MgCdGe2As4 [I-4]; HSE06+SOC; undoped Seebeck coefficient (a, 600 K): -652 μV/K; undoped Seebeck coefficient (a, 900 K): -427 μV/K; undoped Seebeck coefficient (c, 600 K): -557 μV/K; undoped Seebeck coefficient (c, 900 K): -374 μV/K
trigonal CaZn2Sb2 [P-3m1]; r2SCAN+SOC (remark: The undoped crystal's own electrons and holes change the coefficient by 10 μV/K or more up to 10¹⁹ per cm³ at 300 K, up to 10¹⁹ at 600 K and up to 10²⁰ at 900 K, and the second set's often at heavier doping and lower temperature too. Those values, of which some even have their sign reversed, hang on the overlap, and on giving electrons and holes the same relaxation time. r2SCAN can close a real gap. HSE06 gives these bands a gap of 0.27 eV); undoped Seebeck coefficient (300 K): -79 μV/K; undoped Seebeck coefficient (600 K): -82 μV/K; undoped Seebeck coefficient (900 K): -83 μV/K
monoclinic SrHg2Sn2 [C2/m]; r2SCAN+SOC (remark: The undoped crystal's own electrons and holes change the coefficient by 10 μV/K or more up to 10²¹ per cm³ at 300 K, up to 10²¹ at 600 K and up to 10²¹ at 900 K, and the second set's often at heavier doping and lower temperature too. Those values, of which some even have their sign reversed, hang on the overlap, and on giving electrons and holes the same relaxation time. r2SCAN can close a real gap); undoped Seebeck coefficient (best conducting, 300 K): 1 μV/K; undoped Seebeck coefficient (best conducting, 600 K): 1 μV/K; undoped Seebeck coefficient (best conducting, 900 K): 2 μV/K; undoped Seebeck coefficient (second, 300 K): -9 μV/K; undoped Seebeck coefficient (second, 600 K): -20 μV/K; undoped Seebeck coefficient (second, 900 K): -30 μV/K
InTeSe3 [P21/m]; r2SCAN+SOC (remark: The undoped crystal's own electrons and holes change the coefficient by 10 μV/K or more up to 10²¹ per cm³ at 300 K, up to 10²¹ at 600 K and up to 10²¹ at 900 K, and the second set's often at heavier doping and lower temperature too. Those values hang on the overlap, and on giving electrons and holes the same relaxation time. r2SCAN can close a real gap. HSE06 gives these bands no gap); undoped Seebeck coefficient (third, 300 K): 133 μV/K; undoped Seebeck coefficient (third, 600 K): 199 μV/K; undoped Seebeck coefficient (third, 900 K): 197 μV/K